{"formula": "trigonal Ag3AuInSn", "sg": "P3m1", "xc": "HSE06", "unit-cell volume (Z = 1) [Å³]": 118.7}
{"formula": "orthorhombic MoPt2", "sg": "Immm", "xc": "EAM (force field)", "cell volume [Å³]": 92.40, "number of atoms in the cell": 6}
{"formula": "monoclinic InAl5P6", "sg": "Cm", "xc": "r2SCAN", "unit cell volume (24 atoms) [Å³]": 512.1}
{"formula": "trigonal Mo2CoNi2Si4", "sg": "P-3m1", "xc": "PET-OMat-S (machine-learned potential)", "unit-cell volume (Z = 1) [Å³]": 126.9}
{"formula": "monoclinic Al4SiO8", "sg": "C2/m", "xc": "PBEsol", "volume of the conventional unit cell [Å³]": 249.3, "number of atoms in the cell": 26}
{"formula": "cubic lanthanum sesquioxide", "xc": "r2SCAN+D3(BJ)", "unit-cell volume (80 atoms) [Å³]": 1461}
{"formula": "rhombohedral BaAsO3", "sg": "R3m", "xc": "PBEsol", "unit cell volume (hexagonal axes) [Å³]": 518.7, "number of atoms in the cell": 30, "volume per atom [Å³]": 17.29}
{"formula": "rhombohedral InNbCGe", "sg": "R3m", "xc": "PBE", "cell volume (hexagonal axes, Z = 3) [Å³]": 235.5}
{"formula": "tetragonal potassium yttrium tetrafluoride", "sg": "P4/mmm", "xc": "LDA", "unit cell volume [Å³]": 84.44, "number of atoms in the cell": 6}
{"formula": "monoclinic molybdenum(III) sulfide", "sg": "P21/m", "xc": "PBE", "unit-cell volume (Z = 2) [Å³]": 167.2, "volume per atom [Å³]": 16.72}
{"formula": "monoclinic C7H8Cl3N", "sg": "P21/c", "xc": "r2SCAN+rVV10", "cell volume (Z = 4) [Å³]": 848.9}
{"formula": "rhombohedral Ru2Ag", "sg": "R32", "xc": "r2SCAN+D3(BJ)+SOC", "volume of the unit cell (hexagonal axes, Z = 6) [Å³]": 258.9}
{"formula": "triclinic Ta2N3F", "sg": "P-1", "xc": "r2SCAN", "volume of the unit cell (12 atoms) [Å³]": 136.8}
{"formula": "tetragonal disodium disulfide", "sg": "I4/mmm", "xc": "MACE-MPA-0 (machine-learned potential)", "conventional cell volume [Å³]": 228.3, "number of atoms in the cell": 8}
{"formula": "B2 ruthenium monosilicide", "xc": "PBE", "cell volume (Z = 1) [Å³]": 25.34, "volume per atom [Å³]": 12.67}
{"formula": "monoclinic Sn2PbSi", "sg": "C2", "xc": "LDA", "cell volume [Å³]": 479.8, "number of formula units Z": 4, "volume per atom [Å³]": 29.99}
{"formula": "monoclinic Ti2Pt2S6TeSe", "sg": "Cm", "xc": "rVV10", "unit cell volume [Å³]": 504.0, "number of atoms in the cell": 24}
{"formula": "tetragonal strontium hydride bromide", "sg": "P4/nmm", "xc": "PBE", "conventional cell volume [Å³]": 133.5, "number of formula units Z": 2}
{"formula": "tetragonal BeSnP2", "sg": "I-42d", "xc": "r2SCAN", "unit cell volume [Å³]": 318.0, "number of formula units Z": 4}
{"formula": "B2 LuZn", "xc": "PBEsol", "unit cell volume (2 atoms) [Å³]": 40.52}
{"formula": "trigonal MoSiGe", "sg": "P3212", "xc": "optB88-vdW", "volume of the conventional unit cell (Z = 3) [Å³]": 131.3, "volume per atom [Å³]": 14.59}
{"formula": "orthorhombic Ca7Ta16PoO48", "sg": "Fmm2", "xc": "r2SCANh", "volume of the conventional unit cell [Å³]": 3741, "number of atoms in the cell": 288}
{"formula": "CdSe", "sg": "Fm-3m", "xc": "PET-OMat-S (machine-learned potential)", "unit cell volume (8 atoms) [Å³]": 189.9}
{"formula": "tetragonal Sr2TiZrO6", "sg": "P4/mmm", "xc": "SevenNet-0 (machine-learned potential)", "unit cell volume [Å³]": 135.2, "number of formula units Z": 1, "volume per atom [Å³]": 13.52}
{"formula": "orthorhombic U7Si2As", "sg": "Aea2", "xc": "r2SCAN", "unit cell volume [Å³]": 846.4, "number of atoms in the cell": 40}
{"formula": "monoclinic Sc2CoSiGe", "sg": "C2/m", "xc": "PBEsol", "volume of the conventional unit cell [Å³]": 320.9, "number of formula units Z": 4, "volume per atom [Å³]": 16.04}
{"formula": "trigonal TiCr2Ta3C6", "sg": "P3", "xc": "PBE", "cell volume [Å³]": 132.8, "number of formula units Z": 1}
{"formula": "CaNi2O4", "sg": "P2/c", "xc": "r2SCAN", "unit cell volume [Å³]": 156.4, "number of atoms in the cell": 14}
{"formula": "4H-carborundum", "xc": "LDA", "conventional cell volume (Z = 4) [Å³]": 81.04, "volume per atom [Å³]": 10.13}
{"formula": "monoclinic TiGeSiN4", "sg": "Cm", "xc": "PET-OMat-S+D3(BJ) (machine-learned potential)", "conventional cell volume (Z = 4) [Å³]": 273.7}
{"formula": "monoclinic Hf2ZrTiSi4", "sg": "Pm", "xc": "PBEsol", "cell volume [Å³]": 130.7, "number of atoms in the cell": 8}
{"formula": "cubic Fe5W3", "sg": "Im-3m", "xc": "EAM (force field)", "conventional cell volume (Z = 2) [Å³]": 207.8}